Computed values

Rb3AgU2Se6 (C2/m) by r2SCAN+rVV10 → electric field gradient (EFG) V_zz at silver nuclei 2.44 ×10²¹ V/m², η_Q(Ag) 0.45
scandium phosphate (110)/magnesium titanate (01-12) by r2SCAN+rVV10 with HSE06 band edges → ΔE_v (ScPO4 relative to MgTiO3) -0.62 eV, ΔE_c (ScPO4 relative to MgTiO3) 0.82 eV
manganese iron gallium oxide (Mn2FeGaO6) (P1), temperature: 600 K by r2SCAN+U → κ_L ∥ a (within one 100 nm grain) 3.3 W/m·K, lattice thermal conductivity along the b axis within a single 100 nm grain 3.2 W/m·K, grain-interior phonon thermal conductivity parallel to c at 100 nm grain size 3.5 W/m·K
manganese indium fluoride (MnIn2F6) (P-1) by r2SCAN+U → formation energy relative to the convex hull 4 meV atom⁻¹, crystal density 5.31 g/cm3
CaHf(BO3)2 (R-3), hole carriers by r2SCAN + SOC → S (300 K, doping 1e+18 cm⁻³) 696 μV/K, S (300 K, doping 1e+19 cm⁻³) 498 μV/K, S (300 K, doping 1e+20 cm⁻³) 304 μV/K, S (300 K, doping 1e+21 cm⁻³) 136 μV/K
LiNbO3-type magnesium metastannate, temperature: 600 K by r²SCAN → frequency at 50% cumulative lattice thermal conductivity 79 cm⁻¹, frequency at 90% cumulative lattice thermal conductivity 163 cm⁻¹
Ba2Au4Sn3Sb (P-4m2) by r²SCAN → spectral width of the indefinite-permittivity range 0.00 eV, average interband dielectric loss factor ε″ over the 800–2500 nm band 33
Ba2TiMoO6 (I4/mmm) by r2SCAN+U → formation energy -3.0 eV per atom
Cd3SiO4F2 (Cmc2_1) by HSE06 → calculated bandgap energy 2.9 eV
C16H12O3 (P2_1) by r2SCAN+rVV10 → valence-band separation E_v1 − E_v2 0.03 eV
Mg-La-Sc-Pd compound MgLaSc2Pd4 (R-3m) by HSE03 → N(E) within ~0.2 eV of E_F 0.605 states/eV per atom
Ba-Ca-Mg-Au compound BaCaMgAu2 (I-4m2) by r²SCAN → bulk resistivity times mean free path along the axis where the product is largest 20.0 ×10⁻¹⁶ Ω m²
Na2PtF6 (sodium hexafluoroplatinate) (P4_2/mnm) by r²SCAN → formation energy relative to the convex hull 0.0 meV atom⁻¹, cohesion energy 3.76 eV per atom, crystal density 4.72 g/cm3, ΔH_f (incl. SOC) -2.321 eV per atom
potassium aluminum antimonide (KAlSb4) (Pnma), temperature: 600, bands: hse06, carriers: electrons, doping: 19 by r2SCAN's bands fitted to HSE06's (with spin-orbit coupling) → band gap used in the calculation (HSE06 with spin-orbit coupling) 0.66 eV
Y5Ge3C (P6_3/mcm), neutral carbon vacancy (V_C), C-rich growth conditions by r²SCAN (remark: Another defect let the crystal relax to a form that is 5 meV per atom lower, so the crystal may be unstable, though in a metal so small a gain may come from the sampling of k-points) → defect formation enthalpy ΔH_f -0.9 eV
NaAg2NpCl8 (P-1) by r2SCAN+rVV10 → density of states at the Fermi level with spin-orbit coupling 0.31 per eV per atom